Calculated properties

| formula | symmetry | system | theory | remark | result |
|---|---|---|---|---|---|
| Td-WTe<sub>2</sub>/ML α-In<sub>2</sub>Se<sub>3</sub> (octahedral In down) | - | - | r2SCAN+rVV10 | - | work of adhesion W<sub>adh</sub> for rigid separation 0.253 J/m²; equilibrium interlayer distance d<sub>eq</sub> 3.427 Å; WF of the contact 4.738 eV; vacuum level change (sheet-covered minus bare surface) -0.799 eV |
| pseudowollastonite-type SrSiO<sub>3</sub> | - | -0.8% biaxial strain parallel to (100) | r2SCAN | - | lowest zone-centre optic mode frequency (negative when imaginary) 90.77 cm⁻¹ |
| GaSc<sub>2</sub>Si<sub>2</sub> | #127 | - | r2SCAN | - | bulk modulus 98 GPa |
| amorphous Ge42Te38Se20 | - | - | r2SCAN with HSE06's shift | a learned potential made the glass | refractive index at 1550 nm 3.942 |
| AlCuCoHf | #164 | - | r2SCAN | - | size of the spin moment per cobalt atom with spin-orbit interaction included 0.96 Bohr magnetons |
| Sr2PBr | I41/amd | - | MS-B86bl | - | mean atomic volume 33 A^3/atom |
| In<sub>6</sub>PtSr<sub>2</sub> | #164 | - | r2SCAN | - | wavelength of the reflectance dip 420 nm; dip reflectivity R<sub>dip</sub> 51 % |
| NbLaCa<sub>2</sub>O<sub>6</sub> | #7 | Ca-site Li (LiCa), Wyckoff position 2a (0.23, 0.25, 0.75) | r2SCAN with HSE06 band edges | further charges may be stable | (+/-) transition level above the valence band 1.07 eV; (+/-) transition level below the conduction band 4.03 eV |